r2SCAN run on Ce₂RhIn₈ [P4/mmm, No. 123] finished: gravimetric heat capacity (T = 300 K) = 0.213 J g⁻¹ K⁻¹, electronic part of the specific heat = 4 J/(mol K)
r2SCAN run on cubic FeGe finished: gravimetric heat capacity (T = 300 K) = 0.381 J g⁻¹ K⁻¹, electronic part of the specific heat = 0.6 J/(mol K)